DFT results

With r2SCAN, we obtain for MgTiZn4 (space group Pmmm) a magnetic moment per formula unit of 0.00 μB.